Calculated properties

crystal; symmetry; case; functional; remark; calculated bandgap [eV]
SrPt3Si2; P6/mmm, hexagonal; -; HSE06 hybrid DFT; -; 0.00
Fr2AsBr5; I4mm, tetragonal; -; HSE06 hybrid DFT; -; 3.36
Tb3AcS6; P2_1/m, monoclinic; -; HSE06 hybrid DFT; 4f levels left out; 1.94
AlSnGe2C3N; Pm, monoclinic; -; HSE06 hybrid DFT; -; 2.15
La3Ni2O6; I4/mmm; -; r2SCAN meta-GGA; -; 0.00
Pb2Hf2ZrO8; C2/m; -; HSE06 hybrid DFT; -; 4.50
Pr2O2Se (praseodymium oxyselenide); P-3m1, trigonal; -; HSE06 hybrid DFT; 4f levels left out; 3.17
beta-disodium disulfide; -; -; PBEsol+D3; -; 1.23
Ba2PoI2; P-3m1, trigonal; -; HSE06 hybrid DFT; -; 3.15
Nb2MnIn; P4/mmm, tetragonal; -1.5% biaxial strain in the (001) plane; HSE06 hybrid DFT; -; 0.00
K2(H6TeO6)(SeO4) (potassium selenate tellurate); C2/c, monoclinic; -; HSE06 hybrid DFT; -; 5.71
Y2Mn3OsSi4; P-4m2; -; HISS; -; 0.00